Simulation summary

We ran HSE06 on Li2SiN2 (Ibam) and found that its total magnetic moment is 0.00 μB per formula unit.
We ran r²SCAN on SmBiV2O8 (I-4m2) (remark: 4f moments left out) and found that its total magnetic moment is 0.00 μB per formula unit.
When cubic thallium magnesium chloride (#221) is calculated with GGA-PBEsol, the total magnetic moment is 0.00 μB per formula unit.
When orthorhombic BaCr$_2$O$_6$ (#63) is calculated with r2SCAN+U (remark: the magnetic order is undecided), the total magnetic moment is 0.00 μB per formula unit.
When TiTa3Te3I5 (R3m) is calculated with r2SCAN+rVV10, the total magnetic moment is 0.00 μB per formula unit.
We ran r2SCAN+rVV10 on triclinic GaAlH$_4$SeSBrCl$_5$ (#1) and found that its total magnetic moment is 0.00 μB per formula unit.
We ran r2SCANh on LaY17Ir6O36 (P1) and found that its total magnetic moment is 0.00 μB per formula unit.
When rhombohedral Mn$_3$Pd$_5$Sn$_2$ (#166) is calculated with r²SCAN, the total magnetic moment is 0.00 μB per formula unit.
We ran r²SCAN on hexagonal UCuSn (#186) and found that its total magnetic moment is 0.00 μB per formula unit.
When orthorhombic copper sulphate (#62) is calculated with PBE+D3 (remark: in its own antiferromagnetic order), the total magnetic moment is 0.00 μB per formula unit.
We ran r2SCAN+rVV10 on orthorhombic Ba$_2$CaP$_2$ (#72) and found that its total magnetic moment is 0.00 μB per formula unit.
We ran r²SCAN on G-phase Zr$_6$Ni$_{16}$Ge$_7$ and found that its total magnetic moment is 0.00 μB per formula unit.
When tetragonal TaNb$_4$C$_4$ (#87) is calculated with r²SCAN, the total magnetic moment is 0.00 μB per formula unit.
We ran GGA-PBEsol on Mg6Pd3Sn (P4/mmm) and found that its total magnetic moment is 0.00 μB per formula unit.
When hexagonal Mg$_3$Pd (#185) is calculated with r²SCAN, the total magnetic moment is 0.00 μB per formula unit.
We ran r2SCAN+rVV10 on tetragonal Cd$_5$Te$_4$Se (#82) and found that its total magnetic moment is 0.00 μB per formula unit.
When tetragonal Rb$_2$AuTl (#139) is calculated with r²SCAN, the total magnetic moment is 0.00 μB per formula unit.
When tetragonal LaFeAsN (#129) is calculated with r²SCAN, the total magnetic moment is 0.00 μB per formula unit.
When ludwigite-type Ni$_2$GaO$_2$(BO$_3$) is calculated with r2SCAN+U, the total magnetic moment is 0.00 μB per formula unit.
When tetragonal CaNi$_2$As$_2$ (#129) is calculated with r²SCAN, the total magnetic moment is 0.00 μB per formula unit.
When monoclinic La$_4$Co$_3$WO$_{12}$ (#14) is calculated with r2SCAN+U, the total magnetic moment is 0.00 μB per formula unit.
We ran r2SCAN+D3(BJ)-ATM on ZnVO3 (Cmcm) and found that its total magnetic moment is 1.0 μB per formula unit.
We ran PW91 on trigonal In$_2$HfMnSi$_2$ (#164) (remark: another spin order may be lower) and found that its total magnetic moment is 3.02 μB per formula unit.
When cubic Ti$_3$Ni$_2$Al (#227) is calculated with r²SCAN, the total magnetic moment is 1.53 μB per formula unit.